First-principles data

With r2SCAN meta-GGA, we obtain for Na2La2TiV3O12 (R32) a cell volume (hexagonal axes, 120 atoms) of 1332 Å³.
With PET-OMAD-S (machine-learned potential), we obtain for Al1 As1 Ga1 N1 (P3m1) a cell volume of 66.08 Å³ and a number of formula units Z of 1.
Calculations on Ag2LiSbTe4 (I-42m) with r2SCAN meta-GGA yield a cell volume of 532.0 Å³ and a number of atoms in the cell of 16.
Calculations on N4 O1 P2 Si1 (Pbam) with r2SCAN meta-GGA yield a cell volume of 153.4 Å³, a number of formula units Z of 2 and a volume per atom of 9.590 Å³.
With PBE+U, we obtain for B3 Co1 Cs1 F12 (Cm) a cell volume (Z = 2) of 524.3 Å³.
With r2SCAN meta-GGA, we obtain for V11Co (Immm) a cell volume (24 atoms) of 309.2 Å³.
Calculations on Al11 Cu10 F1 O23 Si1 (Pm) with r2SCAN+U+rVV10 yield a cell volume of 452.2 Å³ and a number of formula units Z of 1.
With r2SCAN+rVV10, we obtain for H1 In1 O1 (Fddd) a cell volume (Z = 16) of 566.1 Å³.
With r2SCAN meta-GGA, we obtain for Fe2 Ir1 Si1 (P4mm) a cell volume of 48.32 Å³ and a number of atoms in the cell of 4.
Calculations on Co2 In1 P2 (I4/mmm) with GGA-PBEsol yield a cell volume (10 atoms) of 161.8 Å³.
With PET-OMat-S (machine-learned potential), we obtain for Al5 Hf2 Ir1 (C2/m) a cell volume of 275.8 Å³ and a number of formula units Z of 2.
With PET-OMat-S (machine-learned potential), we obtain for BaMg2Bi2 (P-3m1) a cell volume (Z = 1) of 175.8 Å³.
Calculations on Br2 O1 Te1 (Pca21) with r2SCAN+D3(BJ) (remark: doubtful: it relaxed to a cell whose proportions differ from the given one's by over 8%) yield a cell volume of 418.1 Å³ and a number of formula units Z of 4.
Calculations on As2 C6 Sn2 Ta2 Ti7 (P2/m) with r2SCAN meta-GGA yield a cell volume of 520.2 Å³, a number of atoms in the cell of 38 and a volume per atom of 13.69 Å³.
Calculations on rock-salt hafnium monocarbide with r2SCAN meta-GGA yield a cell volume (Z = 4) of 99.48 Å³.
Calculations on C2 Ce4 Cl5 (Immm) with r2SCAN meta-GGA yield a cell volume (Z = 2) of 527.8 Å³.